First-principles data

monoclinic Mo1 S6 Ta2 in C2/m
functional: r2SCAN+rVV10
volume: 20 Å³/atom

orthorhombic Bi1 La4 O4 Sb1 in Cmmm
functional: MS-PBEl
volume: 23 Å³/atom

rhombohedral Al5 As1 Sb4 in R3m, under 6 GPa pressure
functional: PBEsol
volume: 26 Å³/atom

NaLiIn2I4 in P2/m
functional: r2SCAN+rVV10
volume: 35 Å³/atom